DFT results

Within a symmetry test for piezoelectricity, ZrSnF6 (R-3) is found to have a magnitude of d33 along [001] of 0.0 pC/N, a max. k_t² of 0.0 %, a d33,max of 0.0 pC/N, a piezoelectric coefficient e33 along the direction of its maximum of 0.00 C/m2, a maximum e31,f of 0.00 C/m2 and a maximum longitudinal piezoelectric voltage coefficient of 0 mV m/N.
Within PBEsol, for one domain at 0 K, RbNa₂TbCl₆ (R3, no. 146) is found to have a magnitude of d33 along [001] of 14.9 pC/N.
Within r2SCAN, for one domain at 0 K, Li₂CaSiO₄ (Cm, no. 8) is found to have a magnitude of d33 along [001] of 1.5 pC/N.
Rb₆HgSe₄ (P6₃mc, no. 186) was studied in r2SCAN+rVV10, for one domain at 0 K, where its magnitude of d33 along [001] equals 42.5 pC/N.
BaH(BH₄) (P6₃mc, no. 186) was studied in r2SCAN, for one domain at 0 K, where its magnitude of d33 along [001] equals 38.6 pC/N.
Within r2SCAN, for one domain at 0 K, MgCO₃ (R32, no. 155) is found to have a magnitude of d33 along [001] of 0.0 pC/N.
Within r2SCAN, for one domain at 0 K, Ca2CdP2 (Cmc21) is found to have a magnitude of d33 along [001] of 15.8 pC/N.
α-CsSnBr₃ was studied in a symmetry test for piezoelectricity, where its magnitude of d33 along [001] equals 0.0 pC/N, its max. k_t² equals 0.0 %, its d33,max equals 0.0 pC/N, its piezoelectric coefficient e33 along the direction of its maximum equals 0.00 C/m2, its maximum longitudinal piezoelectric voltage coefficient equals 0 mV m/N and its dh equals 0.0 pC/N.
Within r2SCAN, for one domain at 0 K, BaF₂ (P6̄2m, no. 189) is found to have a magnitude of d33 along [001] of 0.0 pC/N.
Li3BiBr6 (R3) was studied in r2SCAN, for one domain at 0 K, where its magnitude of d33 along [001] equals 2.0 pC/N.
Within r2SCAN, for one domain at 0 K, Li3SbS4 (Pmn21) is found to have a magnitude of d33 along [001] of 7.3 pC/N.
Within r2SCAN, for one domain at 0 K, RbNa2O(OH) (I4mm) is found to have a magnitude of d33 along [001] of 5.2 pC/N.